Ni2P2Se3S3 (P1) was studied in r2SCAN+rVV10, where its hole effective mass m$_{h}$* at 6° to the [10$\bar{1}$] axis equals 1.8 mₑ, its hole effective mass m$_{h}$* at 6° from the b* axis equals 3.0 mₑ and its hole effective mass m$_{h}$* at 7° to the [101] axis equals 5.5 mₑ.
C$_{5}$H$_{5}$AgClN$_{5}$O$_{4}$ (P$\bar{1}$) was studied in r2SCAN+rVV10, where its m$_{h}$* along a equals 4.8 mₑ and its effective hole mass along a direction 12 degrees from the crystallographic b axis equals 20 mₑ.
IrAsS (Pmn2$_{1}$) was studied in r2SCAN meta-GGA, where its b-axis hole effective mass equals 0.43 mₑ, its m$_{h}$* along a equals 0.51 mₑ and its hole mass parallel to the c-axis equals 0.71 mₑ.
C$_{4}$H$_{8}$Cl$_{2}$CoO$_{2}$ (C2/c) was studied in r2SCAN+rVV10, where its m$_{h}$* (3° from c) equals 19 mₑ.
Within r2SCAN meta-GGA, AcCuOS (P4/nmm) is found to have a hole eff. mass (ab plane) of 0.89 mₑ and a hole mass parallel to the c-axis of 7.8 mₑ.
Within r2SCAN meta-GGA, LiIO3 (P63) is found to have a hole eff. mass (ab plane) of 5.7 mₑ and a hole mass parallel to the c-axis of 7.0 mₑ.
Within r2SCAN+rVV10, SnIBr (tin(II) bromide iodide) (P3m1) is found to have a hole eff. mass (ab plane) of 1.2 mₑ and a hole mass parallel to the c-axis of 0.76 mₑ.
Within r2SCAN meta-GGA, InSbO$_{4}$ (indium antimonate) (Cmmm) is found to have a m$_{h}$* along a of 1.2 mₑ, a hole mass parallel to the c-axis of 2.0 mₑ and a b-axis hole effective mass of 2.3 mₑ.
Within r2SCAN+rVV10, Cs2US2Br4 (C2/m) is found to have a [10$\bar{1}$] hole mass of 2.8 mₑ, a b-axis hole effective mass of 14 mₑ and a m$_{h}$* (25° from c) of 16 mₑ.
CH$_{3}$KO$_{4}$S (P2$_{1}$/c) was studied in r2SCAN+rVV10, where its m$_{h}$* (6° from c) equals 5.2 mₑ, its b-axis hole effective mass equals 9.6 mₑ and its m$_{h}$* (6° from a*) equals 29 mₑ.
BiSbBr$_{6}$ (C2) was studied in r2SCAN+rVV10, where its hole effective mass m$_{h}$* at 2° to the [101] axis equals 0.99 mₑ, its b-axis hole effective mass equals 2.9 mₑ and its hole effective mass m$_{h}$* at 4° to the [10$\bar{1}$] axis equals 8.8 mₑ.
Within r2SCAN+rVV10, Ba8Sb5I (I-4) is found to have a hole eff. mass (ab plane) of 0.69 mₑ and a hole mass parallel to the c-axis of 0.75 mₑ.
Within r2SCAN+rVV10, K5AgO2S (P4/mmm) is found to have a hole eff. mass (ab plane) of 2.4 mₑ and a hole mass parallel to the c-axis of 13 mₑ.
CaGeBr$_{4}$ (C2/m) was studied in r2SCAN+rVV10, where its hole effective mass m$_{h}$* at 9° to the [10$\bar{1}$] axis equals 0.86 mₑ, its b-axis hole effective mass equals 1.0 mₑ and its hole effective mass at 28° from the c* axis equals 2.8 mₑ.
Within r2SCAN meta-GGA, PaVO$_{4}$ (Cmmm) is found to have a hole mass parallel to the c-axis of 2.1 mₑ, a b-axis hole effective mass of 3.6 mₑ and a m$_{h}$* along a of 6.6 mₑ.
C$_{8}$H$_{12}$Br$_{2}$O$_{4}$ (P2$_{1}$/c) was studied in r2SCAN+rVV10, where its b-axis hole effective mass equals 5.1 mₑ, its hole band mass in a direction inclined at 25° to [100] equals 6.0 mₑ and its hole effective mass m$_{h}$* at 3° to the [101] axis equals 18 mₑ.
Within r2SCAN meta-GGA, NaScIn2F6 (R3m) is found to have a hole eff. mass (ab plane) of 2.3 mₑ and a hole mass parallel to the c-axis of 2.1 mₑ.
Na3LiPb2O6 (C2/m) was studied in r2SCAN meta-GGA, where its hole band mass in a direction inclined at 2° to [100] equals 2.8 mₑ, its b-axis hole effective mass equals 3.2 mₑ and its hole effective mass at 2° from the c* axis equals 12 mₑ.
Within r2SCAN+U, BaFe$_{2}$(P$_{2}$O$_{7}$)$_{2}$ (C2/c) is found to have a b-axis hole effective mass of 2.2 mₑ, a m$_{h}$* (3° from c) of 5.7 mₑ and a m$_{h}$* (3° from a*) of 40 mₑ.
Within r2SCAN+U, CsPbCrF$_{6}$ (Imma) is found to have a b-axis hole effective mass of 4.5 mₑ, a hole mass parallel to the c-axis of 6.5 mₑ and a m$_{h}$* along a of 7.1 mₑ.
ReS2O9Cl (P-1) was studied in r2SCAN+rVV10, where its hole effective mass m$_{h}$* at 14° to the [111] axis equals 14 mₑ and its hole effective mass m$_{h}$* at 22° to the [01$\bar{1}$] axis equals 16 mₑ.
Within r2SCAN+rVV10, Ba2LaGaSe5 (Cmc21) is found to have a b-axis hole effective mass of 0.36 mₑ, a m$_{h}$* along a of 2.5 mₑ and a hole mass parallel to the c-axis of 3.4 mₑ.
Rb$_{2}$CoPt$_{2}$Se$_{4}$ (C2/m) was studied in r2SCAN+rVV10, where its hole mass parallel to the c-axis equals 5.0 mₑ and its effective mass of holes normal to the (100) plane equals 30 mₑ.
AgCu$_{2}$TeO$_{6}$ (C2/c) was studied in r2SCAN meta-GGA, where its hole effective mass m$_{h}$* at 13° to the [10$\bar{1}$] axis equals 3.1 mₑ, its hole effective mass m$_{h}$* at 13° to the [101] axis equals 5.1 mₑ and its b-axis hole effective mass equals 18 mₑ.
Within r2SCAN+U+rVV10, NH$_{4}$Fe(HCO$_{2}$)Cl$_{2}$ (C2/c) is found to have a hole mass parallel to the c-axis of 11 mₑ.
Within r2SCAN+rVV10, C$_{13}$H$_{15}$F$_{5}$OZn (P$\bar{1}$) is found to have a m$_{h}$* along a of 24 mₑ.
Ca$_{2}$WN$_{3}$ (P$\bar{1}$) was studied in r2SCAN meta-GGA, where its m$_{h}$* (15° from a*) equals 1.1 mₑ, its m$_{h}$* (15° from c) equals 3.5 mₑ and its hole effective mass m$_{h}$* at 17° from the b* axis equals 10 mₑ.
Within r2SCAN+rVV10, C$_{8}$H$_{7}$NO$_{3}$ (Pc) is found to have a m$_{h}$* along a of 5.2 mₑ and a b-axis hole effective mass of 6.4 mₑ.
Within r2SCAN+rVV10, Na$_{2}$BaSnTe$_{4}$ (I$\bar{4}$2m) is found to have a hole eff. mass (ab plane) of 0.47 mₑ and a hole mass parallel to the c-axis of 2.0 mₑ.
Within r2SCAN+rVV10, SnSb$_{2}$Se$_{5}$ (P1) is found to have a m$_{h}$* (8° from c) of 0.47 mₑ, a hole band mass in a direction inclined at 8° to [100] of 2.8 mₑ and a hole effective mass m$_{h}$* at 4° from the b* axis of 9.8 mₑ.
Cu$_{4}$HfTe$_{4}$ (I$\bar{4}$2m) was studied in r2SCAN+rVV10, where its hole eff. mass (ab plane) equals 0.70 mₑ and its hole mass parallel to the c-axis equals 1.1 mₑ.
Within r2SCAN meta-GGA, K4AcPu3O12 (I4/mmm) is found to have a hole eff. mass (ab plane) of 9.5 mₑ and a hole mass parallel to the c-axis of 1.8 mₑ.